First-principles data

At the PBEsol+DMFT level, hafnium vanadium carbide (HfVC) (space group Fmmm) shows a γ of 5.505 mJ/(mol K²).
At the PBEsol+DMFT level, intermetallic Co<sub>2</sub>HfGa (space group P4/mmm) shows a γ of 7.636 mJ/(mol K²).
At the PBEsol+DMFT level, TiNi2Cu (space group P4/mmm) shows a γ of 4.228 mJ/(mol K²).
At the PBEsol+DMFT level, CoPt5 (space group P4/mmm) shows a γ of 64.26 mJ/(mol K²).
According to PBEsol+DMFT, Sn<sub>2</sub>TiS<sub>3</sub>Te<sub>3</sub> (space group P3m1) (on the lattice of Sn2ZrS3Te3) has a γ of 4.338 mJ/(mol K²).
According to PBEsol+DMFT, intermetallic ScPtCoCu (space group Pmmm) has a γ of 24.860 mJ/(mol K²).
According to PBEsol+DMFT, cobalt nickel phosphide (CoNiP) (space group P4/nmm) has a γ of 1.491 mJ/(mol K²).
According to PBEsol+DMFT, iron cobalt palladium boride (Fe<sub>4</sub>Co<sub>3</sub>PdB<sub>4</sub>) (space group Amm2) (+3.6% shear strain between [100] and [010]) has a γ of 121.7 mJ/(mol K²).
According to PBEsol+DMFT, NbMoO5 (space group Amm2) (at 2 GPa) has a γ of 16.751 mJ/(mol K²).
At the PBEsol+DMFT level, zinc nickel phosphide (ZnNiP) (space group I4/mmm) (on the lattice of MgNiP) shows a γ of 2.391 mJ/(mol K²).
According to PBEsol+DMFT, TaPd3 (space group P63/mmc) has a γ of 5.052 mJ/(mol K²).
According to PBEsol+DMFT, ordered Ta<sub>0.5</sub>Nb<sub>0.5</sub>As (space group Pc) (remark: doubtful: differences from other cells or methods may come from unequal k-meshes, smearings or other settings) has a γ of 0.184 mJ/(mol K²).
According to PBEsol+DMFT, Ni3S (space group C2/m) has a γ of 15.208 mJ/(mol K²).
At the PBEsol+DMFT level, the (100) surface of NbW2Mo4 (space group Fmmm) (4.7 Å film) shows a γ of 22.393 mJ/(mol K²).
At the PBEsol+DMFT level, the (100) surface of RhCo8 (space group I4/mmm) (3.7 Å film) shows a γ of 217.08 mJ/(mol K²).
According to PBEsol+DMFT, ordered VMn<sub>2</sub>Ge<sub>0.5</sub>Si<sub>0.5</sub> (space group P4/mmm) (P4/mmm order with 33% unlike pairs) has a γ of 10.148 mJ/(mol K²).